With r2SCAN, we obtain for B2 S6 Sr3 (space group C2/c) a mean energy of the longitudinal polar phonons of 29 meV.

Calculations on As1 P1 Ru1 (space group Pmn2$_1$) with r2SCAN yield a mean energy of the longitudinal polar phonons of 40 meV.

With r2SCAN, we obtain for O5 Se2 Zn1 (space group Pbcn) a mean energy of the longitudinal polar phonons of 52 meV.

Calculations on Ca1 Cu1 Sc1 Se1 Te2 (space group Cmcm) with r2SCAN yield a mean energy of the longitudinal polar phonons of 27 meV.

With r2SCAN, we obtain for Ge1 S6 Si2 (space group C2/c) a mean energy of the longitudinal polar phonons of 44 meV.

Calculations on Ca1 S4 Sn3 (space group Pm) with r2SCAN+rVV10 and r2SCAN yield a mean energy of the longitudinal polar phonons of 28 meV.

Calculations on Ga1 La1 Se2 (space group Cm) with r2SCAN+rVV10 and r2SCAN yield a mean energy of the longitudinal polar phonons of 22 meV.

With r2SCAN, we obtain for As2 Mg1 O4 (space group P4$_2$/mbc) a mean energy of the longitudinal polar phonons of 68 meV.

Calculations on Zr3GeO8 (space group I-42m) with r2SCAN yield a mean energy of the longitudinal polar phonons of 73 meV.

With r2SCAN+rVV10 and r2SCAN, we obtain for Ba2 Hf3 S8 (space group C2/m) a mean energy of the longitudinal polar phonons of 34 meV.

Calculations on P1 Ru1 Se1 (space group P2$_1$/c) with r2SCAN yield a mean energy of the longitudinal polar phonons of 44 meV.

With r2SCAN, we obtain for cubic pyrochlore Ca$_2$Ta$_2$O$_7$ a mean energy of the longitudinal polar phonons of 77 meV.

With r2SCAN, we obtain for Ti3Ni4Bi2Sb2 (space group I-42m) a mean energy of the longitudinal polar phonons of 34 meV.

With r2SCAN, we obtain for LiNbO3-type ZnGeO$_3$ (space group R3c) a mean energy of the longitudinal polar phonons of 74 meV.

With r2SCAN, we obtain for Ba3ZnTiWO9 (space group P63mc) a mean energy of the longitudinal polar phonons of 57 meV.

With r2SCAN+rVV10 and r2SCAN, we obtain for Ag2 S3 Se1 Sn1 Sr1 (space group P1) a mean energy of the longitudinal polar phonons of 21 meV.

With r2SCAN+rVV10 and r2SCAN, we obtain for Tl2PbHfS4 (space group C2/c) a mean energy of the longitudinal polar phonons of 28 meV.

With r2SCAN, we obtain for foordite SnNb$_2$O$_6$ a mean energy of the longitudinal polar phonons of 65 meV.

Calculations on monoclinic NiP$_2$ (space group C2/c) with r2SCAN yield a mean energy of the longitudinal polar phonons of 36 meV.